Calculated properties

- Yb2Rb2SbP (space group P4mm): r2SCAN+rVV10 calculated E_g^dir 0.20 eV, calculated band gap with SOC 0.00 eV
- SrNiZn (space group P-6m2): r2SCAN stiffness coefficient c11 93.9 GPa, stiffness coefficient c12 54.5 GPa, stiffness coefficient c13 33.5 GPa, stiffness coefficient c33 66.6 GPa, stiffness coefficient c44 26.3 GPa
- In3CuP2Se2 (space group P-4m2), temperature: 300: r2SCAN+rVV10 κ_L along the highest-κ direction at 300 K (r2SCAN, BTE) 11.38 W/m·K, average lattice thermal conductivity κ_L at 300 K without isotope scattering (Boltzmann transport equation, r2SCAN) 10.23 W/m·K, τ_4ph⁻¹/τ_tot⁻¹ for heat-carrying modes (r2SCAN-BTE, T = 300 K) 21.1 %, κ-weighted median phonon MFP (r2SCAN, BTE, 300 K) 324.2 nm, lattice thermal conductivity along the a axis at 300 K from the Boltzmann transport equation with r2SCAN 11.38 W/m·K, component of the lattice thermal conductivity tensor along b at 300 K (DFT-r2SCAN, BTE) 11.38 W/m·K
- AlCsSi4Te10 (space group I-4), B_Si: r2SCAN, against HSE06's band edges acceptor charge transition level referenced to the VBM 1.01 eV, deepest defect transition level, from the nearer of the VBM and CBM 1.01 eV
- NaReO4 (space group I41/a), (101) surface, ending in O over O, Re and O: r2SCAN perpendicular relaxation of the outermost oxygen atoms away from the slab's central plane -0.04 Å
- GaCu4Y (space group Cmmm): PBEsol atomic volume 14.7 Å3/atom
- Pb3CuZr5 (space group P63/mcm): r2SCAN spectral reflectance R(λ) at 450 nm 46 %, spectral reflectance R(λ) at 550 nm 48 %, spectral reflectance R(λ) at 633 nm 47 %, spectral reflectance R(λ) at 650 nm 46 %
- ZnCdMg2S4 (space group P3m1), (0001) plane strained biaxially by +2.4%, remaining dimensions unchanged: HSE06 calculated energy gap 2.95 eV